DFT results

When RaLaAgCl6 in P-6 is calculated with r²SCAN+rVV10, the net spin moment is 0.00 μ_B/atom.
We ran PBE on hexagonal iron gallium arsenide Fe<sub>3</sub>GaAs in P-6m2 and found that its net spin moment is 1.12 μ_B/atom.
We ran r2SCAN on rhombohedral hafnium nickel hydride HfNi<sub>3</sub>H<sub>4</sub> in R3m and found that its net spin moment is 0.00 μ_B/atom.
We ran PBEsol on orthorhombic hafnium niobium silicide HfNbSi in Pnma and found that its net spin moment is 0.00 μ_B/atom.
When tetragonal Mg-Ga compound MgGa<sub>3</sub> in I4/mmm is calculated with PBE, the net spin moment is 0.00 μ_B/atom.
When hexagonal tantalum iron antimonide TaFeSb in P6<sub>3</sub>mc is calculated with r2SCAN, the net spin moment is 0.00 μ_B/atom.
We ran r2SCAN on monoclinic Cs<sub>4</sub>P<sub>2</sub>O<sub>7</sub> in C2/m and found that its net spin moment is 0.00 μ_B/atom.
We ran PBE on orthorhombic sodium barium indium phosphide NaBaInP<sub>2</sub> in Cmc2<sub>1</sub> and found that its net spin moment is 0.00 μ_B/atom.
We ran r²SCAN+rVV10 on Cd2SnSe4 in Imma and found that its net spin moment is 0.00 μ_B/atom.
When orthorhombic barium erbium copper sulfide BaErCuS<sub>3</sub> in Cmcm is calculated with r2SCAN (remark: 4f moments left out), the net spin moment is 0.00 μ_B/atom.
We ran r²SCANh on monoclinic lithium cobalt iron sulfide LiCo<sub>2</sub>FeS<sub>4</sub> in C2 and found that its net spin moment is 0.00 μ_B/atom.
When rhombohedral sodium silver fluoride NaAg<sub>4</sub>F<sub>5</sub> in R-3m is calculated with r2SCAN, the net spin moment is 0.00 μ_B/atom.
When cubic Th-Pt-Sn compound ThPtSn in F-43m is calculated with r²SCAN+rVV10, the net spin moment is 0.00 μ_B/atom.
When rhombohedral scandium actinium oxide ScAcO<sub>3</sub> in R-3c is calculated with r2SCAN, the net spin moment is 0.00 μ_B/atom.
When tetragonal lithium manganese selenide LiMnSe<sub>2</sub> in I4<sub>1</sub>/amd is calculated with r2SCAN, the net spin moment is 1.00 μ_B/atom.
When BaBeSiO4 in P63 is calculated with PBE, the net spin moment is 0.00 μ_B/atom.
We ran r2SCAN on orthorhombic cesium zinc sulfide Cs<sub>2</sub>Zn<sub>3</sub>S<sub>4</sub> in C222 and found that its net spin moment is 0.00 μ_B/atom.
We ran HSE06+D3 on orthorhombic Pt<sub>3</sub>S<sub>2</sub>Br<sub>2</sub> in Immm and found that its net spin moment is 0.00 μ_B/atom.
When fluorite-type In<sub>2</sub>Pt is calculated with r2SCAN, the net spin moment is 0.00 μ_B/atom.
We ran r2SCAN on rhombohedral silver zinc scandium sulfide AgZnScS<sub>3</sub> in R3m and found that its net spin moment is 0.00 μ_B/atom.
When rhombohedral Mg<sub>4</sub>N<sub>2</sub>Se in R-3m is calculated with r²SCANh, the net spin moment is 0.00 μ_B/atom.
We ran r2SCAN on BaIn2 in P6/mmm and found that its net spin moment is 0.00 μ_B/atom.
When tetragonal zinc indium gallium selenide ZnInGaSe<sub>4</sub> in I-4 is calculated with r²SCAN+rVV10, the net spin moment is 0.00 μ_B/atom.
When orthorhombic BaPBr in Cmcm is calculated with PBE, the net spin moment is 0.00 μ_B/atom.
We ran r²SCAN+rVV10 on monoclinic Cs<sub>3</sub>SbSe<sub>4</sub> in P2<sub>1</sub>/m and found that its net spin moment is 0.00 μ_B/atom.
When orthorhombic HfGaS<sub>4</sub>Cl in Pmmn is calculated with r²SCAN+rVV10, the net spin moment is 0.00 μ_B/atom.
We ran r2SCAN on rhombohedral Fe<sub>2</sub>Rb<sub>2</sub>O<sub>3</sub>Se in R32 and found that its net spin moment is 0.00 μ_B/atom.
When trigonal barium magnesium fluoride Ba<sub>2</sub>MgF<sub>6</sub> in P-3m1 is calculated with r²SCAN0, the net spin moment is 0.00 μ_B/atom.
When monoclinic indium gallium oxide In<sub>2</sub>Ga<sub>4</sub>O<sub>9</sub> in C2/c is calculated with r2SCAN, the net spin moment is 0.00 μ_B/atom.
We ran r²SCAN+rVV10 on Pa5SnSb3 in P63/mcm and found that its net spin moment is 0.00 μ_B/atom.
We ran r²SCAN+rVV10 on ilmenite-type SnCdO<sub>3</sub> and found that its net spin moment is 0.00 μ_B/atom.
When cubic potassium calcium rhodium hydride KCaRhH<sub>6</sub> in F-43m is calculated with LDA, the net spin moment is 0.00 μ_B/atom.